Computed values

Calculations on orthorhombic NiSi(001)/rhombohedral CdCl2(0001) with r²SCAN+rVV10 with HSE06 band edges (remark: this method failed a lab check: a barrier's change between two metals on one substrate) yield an electron barrier of 0.602 eV and a hole barrier of 4.26 eV.

With r²SCAN+rVV10 with HSE06 band edges, we obtain for V_Cd in Cd4STe3 (Pmn21) (4b site (0.23, 0.68, 0.0), under growth conditions most favorable to the defect) (remark: further charges may be stable) a formation energy with Fermi level in mid gap of 1.43 eV.

With r²SCAN + spin-orbit coupling, we obtain for conduction electrons in F3Ga2O9P3 (P63/m) a Seebeck coefficient at 300 K (doping 1e+18 per cm³) of -417 μV/K, a Seebeck coefficient at 300 K (doping 1e+19 per cm³) of -226 μV/K and a Seebeck coefficient at 300 K (doping 1e+20 per cm³) of -75 μV/K.

Calculations on AuGaTe4Zn2 (I-42m) with r²SCAN+rVV10 yield an electrons per atom (filled shells, Au 5d) of 9.8, a band centre from the valence band top (filled shells, Au 5d) of -3.66 eV, an electrons per atom (filled shells, Zn 3d) of 10, a band centre from the valence band top (filled shells, Zn 3d) of -7.31 eV, an electrons per atom (filled shells, Ga 4s) of 1.2 and a band centre from the valence band top (filled shells, Ga 4s) of -7.50 eV.

Calculations on CuSSc2 (Cmcm) with r2SCAN yield a density of 4.34 g/cm³, an energy above competing phases of -1 meV/atom, a cohesive energy of 4.91 eV/atom and a states at Fermi level of 0.49 per eV per atom.

With PBEsol+DMFT at 600 K, we obtain for α-CrO4Sr2 (double counting: following, bands: pbesol, kelvin: 600) a magnetic ions' share of the states at the poorer edge of the gap by DMFT, taken as 0 if there is no gap or a wide band sets it of 0.00 %.

With r²SCAN+U, we obtain for CaCr2O4 (Pmmn) (at 300 K) a cubic forces at classical thermal displacements percent of harmonic of 14, a four phonon percent of heat carrying phonons scattering of 4 and a tunnelling percent of conductivity of 2.

Calculations on Cu8AlSi2 (Immm) with r2SCAN yield a nearest neighbours (Cu–Si) of 2.37 Å, a nearest neighbours (Cu–Al) of 2.49 Å and a nearest neighbours (Cu–Cu) of 2.49 Å.